Simulation summary

crystal & space group & functional & result \\
\hline
ZrHfSi$_{2}$O$_{8}$ & I$\bar{4}$ & DFT (PBE) & unit cell volume 240.7 Å³; number of atoms in the cell 24 \\
AlCuTi$_{2}$ & P2$_{1}$/m & DFT (PBEsol) & volume of the conventional unit cell (8 atoms) 119.4 Å³; volume per atom 14.92 Å³ \\
Cd$_{2}$GeO$_{4}$ & C2/m & AM05 & unit cell volume (14 atoms) 166.0 Å³; volume per atom 11.86 Å³ \\
GaSc$_{3}$O & Pmmm & HSE03 & volume of the unit cell (Z = 1) 84.41 Å³ \\
CsNa2Bi & Fm-3m & AM05 & volume of the unit cell 551.0 Å³; number of atoms in the cell 16 \\
Bi$_{3}$PtNi & P2$_{1}$/m & DFT (r2SCAN) & cell volume (Z = 2) 235.1 Å³; volume per atom 23.51 Å³ \\
CoFCl & P2$_{1}$/m & BEEF-vdW & volume of the conventional unit cell 110.2 Å³; number of formula units Z 2 \\
Fe$_{2}$Ca$_{2}$O$_{5}$ & P$\bar{3}$m1 & r2SCAN+U & conventional cell volume (9 atoms) 114.8 Å³; volume per atom 12.75 Å³ \\
K$_{3}$SbS$_{3}$ & R3c & PET-OMAD-S (machine-learned potential) & cell volume (hexagonal axes, 42 atoms) 1212 Å³ \\
Ni$_{2}$LaP$_{2}$ & I4/mmm & DFT (r2SCAN) & volume of the unit cell (Z = 2) 160.3 Å³ \\
Al$_{2}$IrRu$_{2}$Ti & Cmmm & DFT (PBEsol) & cell volume V (12 atoms) 162.8 Å³ \\
Mn$_{3}$CrTa$_{4}$ & P4/mmm & DFT (PBEsol) & unit cell volume 111.9 Å³; number of atoms in the cell 8 \\
Mg$_{2}$Ge$_{2}$SbAs$_{3}$ & C2 & DFT (PBEsol) & unit cell volume 418.0 Å³; number of atoms in the cell 16 \\
AlP3N6 & Ia-3 & DFT (r2SCAN) & conventional cell volume (Z = 8) 655.2 Å³; volume per atom 8.190 Å³ \\
Hf$_{4}$La$_{2}$O$_{11}$ & R$\bar{3}$c & r2SCANh & unit cell volume (hexagonal axes) 1317 Å³; number of formula units Z 6 \\
BiMgO(BO3) & Pnma & hybrid DFT (HSE06) & cell volume 318.9 Å³; number of atoms in the cell 28 \\